Formula, Space group, Case, Method, Result
BaPbHf₂O₆, "Amm2, orthorhombic", "In replacing Pb (In_Pb), site fraction 1/4", DFT-PBEsol, net spin moment of the cell 1 μB; largest spin moment on one atom 0.251 μB
RbB₆, "Pm3̄m, cubic", -, DFT (r2SCAN), interband ε2 (3 eV) 3.4; interband ε2 (5 eV) 3.1
Na2Pb3ZrS6, C2/m, -, DFT (r2SCAN), electron density of states mass 0.98 m_e; effective density of conduction states at 300 K 2.4e+19 per cm³; distance to the next conduction band 0.20 eV; hole mass 0.37 m_e; hole density of states mass 0.39 m_e; effective density of valence states at 300 K 6e+18 per cm³
C₂₀H₂₀I₃N₄O₂Re, "P1̄, triclinic", -, hybrid DFT (HSE06), calculated band gap 2.7 eV
In₂SbAs, "P4̄m2, tetragonal", T = 600 K, r2SCAN+rVV10, lattice thermal conductivity 5.1 W/(m K); isotopically pure lattice thermal conductivity 5.1 W/(m K); lattice thermal conductivity in 100 nm grains 2.8 W/(m K); lattice thermal diffusivity 3.9 mm²/s; isochoric heat capacity 1.31 MJ/(m³ K); heat capacity weighted anharmonic linewidth percent of frequency 2.7
Fe₈Sn (001) surface, "I4/mmm, tetragonal", film thickness 7.1 Å, HISS, density of states within about 0.2 eV of the Fermi level 0.143 states/eV per atom; spin polarisation near the Fermi level 46.37 %; largest spin moment on one atom 3.275 μB
CaRh₂Ge₂, "I4/mmm, tetragonal", "Zr replacing Ca (Zr_Ca), site fraction 1/5", DFT (r2SCAN), density of states within about 0.4 eV of the Fermi level 0.397 states/eV per atom
ZrTaSeTe₃, "P3m1, trigonal", biaxially strained by -0.5% in the (0001) plane, r2SCAN+SOC, density of states within about 0.2 eV of the Fermi level 0.486 states/eV per atom
LaCuAu₃, "Cmcm, orthorhombic", -, DFT (r2SCAN), states at the Fermi level per eV per atom of its element (La 5d) 0.73; states at the Fermi level per eV per atom of its element (La 4f) 0.099; states at the Fermi level per eV per atom of its element (Cu 3d) 0.079; states at the Fermi level per eV per atom of its element (Au 5d) 0.061
CdSnAsP, "I2₁2₁2₁, orthorhombic", -, r2SCAN+rVV10, volume 27 Å³/atom
Ra₂Po₃, "P1̄, triclinic", -, r2SCAN+rVV10, electron mass (at 4° from [11−1]) 0.064 m_e; electron mass (at 18° from [111]) 0.57 m_e; electron mass (along [1−10]) 1.9 m_e
C₁₃H₁₃F₂NO₅, "P1̄, triclinic", -, r2SCAN + spin-orbit coupling, valence spin splitting 0.00 meV; valence spin splitting coefficient α 0.00 eV Å; conduction spin splitting 0.00 meV; conduction spin splitting coefficient α 0.00 eV Å